DFT results

compound	space group	method	remark	result
orthorhombic InZnZr2	Pmmm, No. 47	r²SCAN	-	calculated electronic band gap 0.0 eV
antiperovskite SnBa3O	Pm-3m, No. 221	r2SCAN+rVV10	has imaginary modes	minimum phonon frequency (negative if imaginary) -12 cm-1